Simulation summary

r2SCAN+U run on MoNaO2 (space group P63mc, #186) finished: cell volume V (8 atoms) = 94.72 Å³